## orthorhombic RhGe
PET-OMat-S (machine-learned potential) results
cell volume: 124.2 Å³
number of atoms in the cell: 8

## Y2PCl3 [P4/mmm, No. 123]
MACE-MPA-0 (machine-learned potential) results
cell volume V (6 atoms): 166.5 Å³

## Cd2PbGeP4 [I-4, No. 82]
MS-PBEl results
conventional cell volume (Z = 2): 401.7 Å³

## Sn2SeCTe5 [P3m1, No. 156]
rVV10 results
unit cell volume: 264.9 Å³
number of atoms in the cell: 9

## Ca8Mg8Ti3Si5O32 [Pm, No. 6]
r2SCANh results
unit cell volume: 696.6 Å³
number of atoms in the cell: 56

## Ga2O3 [R-3m, No. 166]
r2SCAN+rVV10 results
unit cell volume (hexagonal axes, 15 atoms): 158.6 Å³

## Cs2PtBi2 [Cmcm]
r²SCAN results
cell volume (Z = 4): 839.9 Å³
volume per atom: 41.99 Å³

## RbAlAs [C2/m, No. 12]
GGA-PBEsol results
volume of the unit cell: 325.3 Å³
number of formula units Z: 4

## Ca4Cd [I4/m, No. 87]
GGA-PBEsol results
unit cell volume (10 atoms): 351.8 Å³

## Ba4C4BrCl [C2, No. 5]
r²SCAN results
volume of the unit cell: 545.6 Å³
number of atoms in the cell: 20
volume per atom: 27.28 Å³

## HoPt3 [Pm-3m, No. 221]
rev-vdW-DF2 results
unit-cell volume (4 atoms): 68.00 Å³

## LuInI4 [C2/m]
r2SCAN+rVV10 results
unit cell volume: 495.1 Å³
number of atoms in the cell: 12

## ScInN2 [P4/mmm, No. 123]
r²SCAN results
unit-cell volume: 48.16 Å³
number of formula units Z: 1

## CoPd3 [P4/nmm, No. 129]
PET-OMat-S (machine-learned potential) results
volume of the unit cell (8 atoms): 114.0 Å³

## Mo2O5 [Pc]
r2SCAN+U results
volume of the unit cell (28 atoms): 493.4 Å³
volume per atom: 17.62 Å³

## K2SnBi [Pbcm, No. 57]
r²SCAN results
unit cell volume: 597.6 Å³
number of formula units Z: 4